DFT results

interface between Ag(001) and ZrO2-terminated BaZrO₃(001) (cubic perovskite structure); r2SCAN+rVV10 with HSE06 band edges; n-type SBH: 1.77 eV
TiC(100) contact to Ge₂Sb₂Te₅(0001); r2SCAN+rVV10 with HSE06 band edges (remark: this method failed a lab check: a barrier's change between two metals on one substrate); n-type SBH: 0.158 eV; p-type SBH: 0.174 eV
GaAs(100) covered by Bi; r2SCAN with HSE06 band edges (remark: this method failed a lab check: a barrier's change between two contacts on one III–V crystal; this method failed a lab check: a barrier's change between two nitrides or other such compounds on Si or Ge); n-type SBH: 0.570 eV; p-type SBH: 0.655 eV [experimental value: Bi on GaAs: Schottky barrier for electrons = 0.89 eV (300 K, n-type), Schottky barrier for holes = 0.61 eV (single crystal, (100) face, p-type, I-V)]
GaN(10-10) covered by V₃Pd; r2SCAN with HSE06 band edges (remark: this method failed its lab check); n-type SBH: 0.77 eV; p-type SBH: 2.38 eV